the praseodymium copper iron oxide Pr2CuFeO6 (P2_1/c) was studied in Boltzmann equation in r²SCAN+U (remark: without scattering by spins), where its ratio of the best direction's lattice thermal conductivity to the worst's at 300 K by the Boltzmann equation in r2SCAN+U equals 1.32, its lattice thermal conductivity in its worst direction at 300 K by the Boltzmann equation in r2SCAN+U equals 4.40 W/(m K), its mean lattice thermal conductivity at 300 K by the Boltzmann equation in r2SCAN+U equals 5.17 W/(m K) and its mean lattice thermal conductivity in r2SCAN+U at 300 K in grains of 20 nm equals 2.38 W/(m K).